Q: What does GFN1-xTB (tight binding) give for trigonal Nb2W2S7Te [P3m1, No. 156]?
A: The volume of the unit cell is 198.9 Å³ and the number of formula units Z is 1.

Task: estimate the GGA-PBEsol result for hexagonal ScCo6Ge4Si2 [P6/mmm, No. 191].
Answer: unit cell volume 160.0 Å³ and number of formula units Z 1

Task: estimate the SevenNet-0 (machine-learned potential) result for cubic Rb2SnF6 [Fm-3m, No. 225].
Answer: unit cell volume (Z = 4) 730.8 Å³

Q: What does r²SCAN give for trigonal ordered Cd0.5Hg0.5S0.25Se0.75 [P3m1, No. 156]?
A: The unit cell volume (8 atoms) is 226.5 Å³ and the volume per atom is 28.32 Å³.

Q: What does GGA-PBEsol give for cubic Ca6Al2O [Fm-3m, No. 225]?
A: The conventional cell volume is 931.5 Å³, the number of formula units Z is 4 and the volume per atom is 25.87 Å³.

Q: What does PET-MAD-S 1.6 (machine-learned potential) give for In2GaAs3 [Imm2]?
A: The cell volume V is 317.6 Å³ and the number of formula units Z is 2.

Task: estimate the r²SCAN result for tetragonal MnFe5Al2 [P-4m2, No. 115].
Answer: volume of the unit cell 100.1 Å³, number of atoms in the cell 8 and volume per atom 12.51 Å³

Task: estimate the TM result for ilmenite-type CaPbO3.
Answer: unit cell volume (hexagonal axes) 438.5 Å³ and number of formula units Z 6

Task: estimate the r²SCAN result for monoclinic Sr3Au8Sn3 [C2/m, No. 12].
Answer: cell volume (28 atoms) 661.6 Å³ and volume per atom 23.63 Å³

Q: What does PET-OMat-S (machine-learned potential) give for rhombohedral CdPbSSe [R3m, No. 160]?
A: The unit cell volume (hexagonal axes) is 396.9 Å³ and the number of atoms in the cell is 12.

Task: estimate the rVV10 result for rhombohedral Cu2MoBr6 [R-3, No. 148].
Answer: volume of the unit cell (hexagonal axes, 27 atoms) 705.2 Å³

Q: What does HSE give for tetragonal KN3 [I4/mcm, No. 140]?
A: The volume of the unit cell is 271.9 Å³ and the number of atoms in the cell is 16.

Q: What does r²SCAN give for tetragonal La2NiRh4Sb3 [P-4m2, No. 115]?
A: The unit-cell volume (10 atoms) is 206.0 Å³.

Q: What does optB88-vdW give for Pt5Cu [P-62m]?
A: The unit-cell volume (Z = 1) is 91.99 Å³.

Task: estimate the r2SCAN+rVV10 result for trigonal Cs2NaMnH6 [P-3m1, No. 164].
Answer: unit cell volume 181.6 Å³ and number of atoms in the cell 10

Task: estimate the r²SCAN result for WNiRh2 [Pmmn].
Answer: volume of the conventional unit cell 106.6 Å³ and number of formula units Z 2

Task: estimate the r²SCAN result for rhombohedral ordered Hf0.5Zr0.5Mn2 [R3m, No. 160].
Answer: unit cell volume (hexagonal axes) 290.0 Å³ and number of atoms in the cell 18

Task: estimate the optB86b-vdW result for monoclinic Rb2PdS3 [P21/m, No. 11].
Answer: conventional cell volume (Z = 2) 330.0 Å³ and volume per atom 27.50 Å³

Q: What does r2SCAN-L give for orthorhombic AgInSn [Ima2, No. 46]?
A: The cell volume V is 282.8 Å³ and the number of atoms in the cell is 12.

Task: estimate the PET-OMAD-S (machine-learned potential) result for tetragonal KSn2Cl5 [I4/mcm, No. 140].
Answer: unit-cell volume 848.0 Å³ and number of formula units Z 4

Q: What does r²SCAN give for tetragonal Zr2Co [I4/mcm, No. 140]?
A: The cell volume is 220.6 Å³, the number of atoms in the cell is 12 and the volume per atom is 18.38 Å³.

Q: What does r²SCAN give for tetragonal V5Te4 [I4/m, No. 87] (remark: doubtful)?
A: The unit cell volume (Z = 2) is 415.1 Å³ and the volume per atom is 23.06 Å³.

Task: estimate the GGA-PBE result for tetragonal ordered In0.8Al0.2As [I-4, No. 82].
Answer: conventional cell volume (20 atoms) 565.1 Å³ and volume per atom 28.25 Å³

Task: estimate the r2SCAN+rVV10 result for tetragonal LiHfPS [P4/nmm, No. 129].
Answer: cell volume (8 atoms) 147.7 Å³ and volume per atom 18.46 Å³

Task: estimate the GGA-PBEsol result for Ta3Mn2 [R-3m].
Answer: unit cell volume (hexagonal axes) 221.2 Å³ and number of atoms in the cell 15

Task: estimate the rSCAN result for AlB2-type YB2.
Answer: cell volume V 36.14 Å³ and number of formula units Z 1

Q: What does r2SCAN+rVV10 give for InAlN2 [Pmc21]?
A: The conventional cell volume is 101.5 Å³ and the number of formula units Z is 2.

Q: What does r²SCAN give for MgCdTe2 [C2/m]?
A: The volume of the conventional unit cell is 437.0 Å³ and the number of atoms in the cell is 16.

Q: What does r²SCAN give for tetragonal LiSi [I41/a, No. 88]?
A: The unit-cell volume is 497.9 Å³ and the number of atoms in the cell is 32.

Q: What does r²SCAN give for Li2BeH4 [P21/c]?
A: The cell volume (56 atoms) is 469.8 Å³ and the volume per atom is 8.390 Å³.

Q: What does MACE-MPA-0 (machine-learned potential) give for ZnSc2S4 [Fd-3m]?
A: The unit cell volume (Z = 8) is 1174 Å³.

Task: estimate the r2SCAN+rVV10 result for monoclinic Sn2PtS3Se3 [Cm, No. 8].
Answer: volume of the conventional unit cell 417.7 Å³ and number of formula units Z 2